Simulation summary

Compound  Space group  Method  Result
WPt  No. 51  LAK  unit cell volume (Z = 2) 62.12 Å³; volume per atom 15.53 Å³
scheelite SrWO4  -  PET-OMATPES (a learned potential that was trained on r²SCAN), at its own relaxed structure and not DFT's  unit cell volume (Z = 4) 353.8 Å³